First-principles data

PBEsol predicts that Hg₄MgSeTe₄ (R3m) has a volume of the conventional unit cell (hexagonal axes) of 996.3 Å³, a number of atoms in the cell of 30 and a volume per atom of 33.21 Å³. AM05 gives SnCa₃Se₄ (P4/mmm) a unit cell volume of 209.8 Å³ and a number of atoms in the cell of 8.